Computed values

Sn<sub>4</sub>Ni<sub>8</sub>CaSr in I422, no. 97 by r²SCAN → cell volume 464.8 Å³, number of atoms in the cell 28
GaInF<sub>6</sub> in R-3, no. 148 by r²SCAN → cell volume (hexagonal axes) 311.8 Å³, number of atoms in the cell 24, volume per atom 12.99 Å³
half-Heusler BiCoZr by GGA-PBE → cell volume 240.2 Å³, number of atoms in the cell 12
Ni<sub>4</sub>Ca<sub>3</sub>As<sub>4</sub> in Immm, no. 71 by r²SCAN → cell volume (Z = 2) 389.0 Å³, volume per atom 17.68 Å³
TaCa<sub>2</sub>Te<sub>4</sub> in P-1, no. 2 by r²SCAN → cell volume (Z = 11) 2409 Å³
Cs<sub>2</sub>Se<sub>3</sub> in Cmc2<sub>1</sub>, no. 36 by GGA-PBE → cell volume (20 atoms) 814.2 Å³
Mn<sub>4</sub>Cu<sub>7</sub>SrGe<sub>4</sub>PSe<sub>15</sub> in P1, no. 1 by r²SCAN → cell volume (32 atoms) 738.9 Å³
InGaCm2O6 in P21/c by r²SCAN → cell volume (20 atoms) 250.8 Å³
ZrNa<sub>2</sub>K<sub>2</sub>S<sub>3</sub>Se in Cm, no. 8 by GGA-PBEsol → cell volume 624.1 Å³, number of atoms in the cell 18
Pb3Ni2O5 in Cmmm by rev-vdW-DF2 → cell volume (Z = 2) 290.0 Å³, volume per atom 14.50 Å³
Sn2S3Te in P21/m by PBEsol+D3(BJ) → cell volume 276.8 Å³, number of formula units Z 2
zircon-type CrYO<sub>4</sub> by r²SCAN → cell volume 316.1 Å³, number of atoms in the cell 24, volume per atom 13.17 Å³
NbMnO<sub>4</sub> in Cmmm, no. 65 by GGA-PBE (remark: not the ground state) → cell volume 140.1 Å³, number of formula units Z 2
NiCaO<sub>3</sub> in Pm-3m, no. 221 by MACE-MPA-0 (machine-learned potential) → cell volume 55.02 Å³, number of formula units Z 1, volume per atom 11.00 Å³
Mn4Bi3Sb in P-6m2 by r²SCAN → cell volume 189.4 Å³, number of formula units Z 1
Al<sub>4</sub>Ga<sub>3</sub>InAs<sub>8</sub> in R3m, no. 160 by MACE-MPA-0 (machine-learned potential) → cell volume (hexagonal axes, 48 atoms) 1160 Å³, volume per atom 24.16 Å³
Sn<sub>2</sub>Cr in P6<sub>2</sub>22, no. 180 by GGA-PBEsol → cell volume 176.2 Å³, number of formula units Z 3
NiAs-type ScTe in P63/mmc by PET-OMAD-S (machine-learned potential) → cell volume 98.17 Å³, number of atoms in the cell 4, volume per atom 24.54 Å³
ZrTiPd2Si4 in P4mm by HSE → cell volume (8 atoms) 122.6 Å³
Mg<sub>2</sub>Rb<sub>6</sub>O<sub>5</sub> in P4<sub>2</sub>/mnm, no. 136 by HSE → cell volume (26 atoms) 603.7 Å³, volume per atom 23.22 Å³
LaGeO2Br in #107 by SevenNet-l3i5+D3(BJ) (machine-learned potential) → cell volume (10 atoms) 194.7 Å³
GaInTe<sub>3</sub> in P2<sub>1</sub>/m, no. 11 by DFT-LDA → cell volume 321.7 Å³, number of atoms in the cell 10
LuSF in P4/nmm, no. 129 by GGA-PBE → cell volume 93.96 Å³, number of atoms in the cell 6
Hf2Ta2C3 in I4/mmm by r²SCAN → cell volume (Z = 2) 184.9 Å³